formula  space group  theory  result
F6SrVZn  P312  r²SCAN+U  rms displacement at 298 K (F, c) 0.139 Å; rms displacement at 298 K (F, perpendicular to c) 0.125 Å
CGaHf3  Cmcm  r²SCAN  rms displacement at 298 K (Hf, a) 0.059 Å; rms displacement at 298 K (Hf, b) 0.061 Å; rms displacement at 298 K (Hf, c) 0.059 Å; rms displacement at 298 K (Ga, a) 0.081 Å; rms displacement at 298 K (Ga, b) 0.072 Å; rms displacement at 298 K (Ga, c) 0.067 Å
Ca3NiO6Ti  R-3c  r²SCAN+U  rms displacement at 298 K (O, c) 0.082 Å; rms displacement at 298 K (O, perpendicular to c) 0.088 Å
NiAs-type baria  P63/mmc  r²SCAN  rms displacement at 298 K (Ba, c) 0.094 Å; rms displacement at 298 K (Ba, perpendicular to c) 0.088 Å; rms displacement at 298 K (O, c) 0.101 Å; rms displacement at 298 K (O, perpendicular to c) 0.119 Å
caesium uranyl chloride  C2/m  r²SCAN+rVV10  rms displacement at 298 K (Cs, a) 0.151 Å; rms displacement at 298 K (Cs, b) 0.186 Å; rms displacement at 298 K (Cs, c) 0.159 Å; rms displacement at 298 K (U, a) 0.130 Å; rms displacement at 298 K (U, b) 0.142 Å; rms displacement at 298 K (U, c) 0.136 Å
HfO12P3Ta  R3c  r²SCAN  rms displacement at 298 K (O, c) 0.120 Å; rms displacement at 298 K (O, perpendicular to c) 0.118 Å
CK2Mn3O11V2  P63/m  r²SCAN+U  rms displacement at 298 K (C, c) 0.095 Å; rms displacement at 298 K (C, perpendicular to c) 0.087 Å; rms displacement at 298 K (O, c) 0.109 Å; rms displacement at 298 K (O, perpendicular to c) 0.103 Å
La2S4Zn  Pnma  r²SCAN+rVV10  rms displacement at 298 K (La, a) 0.111 Å; rms displacement at 298 K (La, b) 0.102 Å; rms displacement at 298 K (La, c) 0.119 Å; rms displacement at 298 K (Zn, a) 0.135 Å; rms displacement at 298 K (Zn, b) 0.132 Å; rms displacement at 298 K (Zn, c) 0.097 Å
O4Pr4Se3  Amm2  r²SCAN  rms displacement at 298 K (Pr, a) 0.078 Å; rms displacement at 298 K (Pr, b) 0.069 Å; rms displacement at 298 K (Pr, c) 0.080 Å; rms displacement at 298 K (O, a) 0.081 Å; rms displacement at 298 K (O, b) 0.074 Å; rms displacement at 298 K (O, c) 0.094 Å
marinite CoLi2O8S2  -  r²SCAN+U  rms displacement at 298 K (S, a) 0.079 Å; rms displacement at 298 K (S, b) 0.079 Å; rms displacement at 298 K (S, c) 0.085 Å; rms displacement at 298 K (O, a) 0.108 Å; rms displacement at 298 K (O, b) 0.100 Å; rms displacement at 298 K (O, c) 0.109 Å
LaO6Rh2  P-31m  r²SCAN  rms displacement at 298 K (La, c) 0.074 Å; rms displacement at 298 K (La, perpendicular to c) 0.098 Å; rms displacement at 298 K (Rh, c) 0.081 Å; rms displacement at 298 K (Rh, perpendicular to c) 0.067 Å; rms displacement at 298 K (O, c) 0.111 Å; rms displacement at 298 K (O, perpendicular to c) 0.094 Å
CaGa2S2Se2  Cccm  r²SCAN  rms displacement at 298 K (Ca, a) 0.154 Å; rms displacement at 298 K (Ca, b) 0.156 Å; rms displacement at 298 K (Ca, c) 0.115 Å; rms displacement at 298 K (Ga, a) 0.083 Å; rms displacement at 298 K (Ga, b) 0.115 Å; rms displacement at 298 K (Ga, c) 0.115 Å
orthorhombic strontium tin oxide  Pnma  r²SCAN  rms displacement at 298 K (Sr, a) 0.084 Å; rms displacement at 298 K (Sr, b) 0.080 Å; rms displacement at 298 K (Sr, c) 0.080 Å; rms displacement at 298 K (Sn, a) 0.053 Å; rms displacement at 298 K (Sn, b) 0.053 Å; rms displacement at 298 K (Sn, c) 0.053 Å
O6Sc2TiV  R3  r²SCAN+U  rms displacement at 298 K (Sc, c) 0.066 Å; rms displacement at 298 K (Sc, perpendicular to c) 0.065 Å; rms displacement at 298 K (Ti, c) 0.061 Å; rms displacement at 298 K (Ti, perpendicular to c) 0.061 Å; rms displacement at 298 K (V, c) 0.061 Å; rms displacement at 298 K (V, perpendicular to c) 0.059 Å
Cr3GaTe8Zn2  R-3m  r²SCAN+rVV10  rms displacement at 298 K (Zn, c) 0.111 Å; rms displacement at 298 K (Zn, perpendicular to c) 0.108 Å; rms displacement at 298 K (Ga, c) 0.102 Å; rms displacement at 298 K (Ga, perpendicular to c) 0.130 Å; rms displacement at 298 K (Cr, c) 0.089 Å; rms displacement at 298 K (Cr, perpendicular to c) 0.089 Å
ZrAl3-type InPd3  I4/mmm  r²SCAN  rms displacement at 298 K (Pd, c) 0.082 Å; rms displacement at 298 K (Pd, perpendicular to c) 0.080 Å; rms displacement at 298 K (In, c) 0.077 Å; rms displacement at 298 K (In, perpendicular to c) 0.079 Å
palladium(II) selenite  Pnma  r²SCAN  rms displacement at 298 K (Pd, a) 0.082 Å; rms displacement at 298 K (Pd, b) 0.074 Å; rms displacement at 298 K (Pd, c) 0.088 Å; rms displacement at 298 K (Se, a) 0.077 Å; rms displacement at 298 K (Se, b) 0.080 Å; rms displacement at 298 K (Se, c) 0.096 Å
Ba3Bi2RuO9  P-1  r²SCAN  rms displacement at 298 K (Ba, a) 0.099 Å; rms displacement at 298 K (Ba, b) 0.100 Å; rms displacement at 298 K (Ba, c) 0.099 Å; rms displacement at 298 K (Bi, a) 0.074 Å; rms displacement at 298 K (Bi, b) 0.075 Å; rms displacement at 298 K (Bi, c) 0.075 Å
γ-titanium monohydride  P42/mmc  r²SCAN  rms displacement at 298 K (Ti, c) 0.076 Å; rms displacement at 298 K (Ti, perpendicular to c) 0.083 Å; rms displacement at 298 K (H, c) 0.123 Å; rms displacement at 298 K (H, perpendicular to c) 0.132 Å
InO6TeY  P-31c  r²SCAN  rms displacement at 298 K (O, c) 0.084 Å; rms displacement at 298 K (O, perpendicular to c) 0.078 Å
BPd3  Pnma  r²SCAN  rms displacement at 298 K (Pd, a) 0.073 Å; rms displacement at 298 K (Pd, b) 0.076 Å; rms displacement at 298 K (Pd, c) 0.078 Å; rms displacement at 298 K (B, a) 0.079 Å; rms displacement at 298 K (B, b) 0.109 Å; rms displacement at 298 K (B, c) 0.093 Å
CaLa2O6Pd  P21/c  r²SCAN  rms displacement at 298 K (Pd, a) 0.056 Å; rms displacement at 298 K (Pd, b) 0.055 Å; rms displacement at 298 K (Pd, c) 0.056 Å; rms displacement at 298 K (O, a) 0.090 Å; rms displacement at 298 K (O, b) 0.089 Å; rms displacement at 298 K (O, c) 0.092 Å
As2Br12Cs5  R-3m  r²SCAN+rVV10  rms displacement at 298 K (Cs, c) 0.179 Å; rms displacement at 298 K (Cs, perpendicular to c) 0.191 Å; rms displacement at 298 K (As, c) 0.150 Å; rms displacement at 298 K (As, perpendicular to c) 0.143 Å; rms displacement at 298 K (Br, c) 0.176 Å; rms displacement at 298 K (Br, perpendicular to c) 0.169 Å
AlAuSe2  P42/m  r²SCAN+rVV10  rms displacement at 298 K (Au, c) 0.148 Å; rms displacement at 298 K (Au, perpendicular to c) 0.165 Å; rms displacement at 298 K (Al, c) 0.115 Å; rms displacement at 298 K (Al, perpendicular to c) 0.164 Å; rms displacement at 298 K (Se, c) 0.136 Å; rms displacement at 298 K (Se, perpendicular to c) 0.155 Å